1. Nb3GaC2 (space group P63/mmc, hexagonal): r2SCAN shear strain at the peak stress 11 %, ideal shear strength of the (001) planes along a 12.73 GPa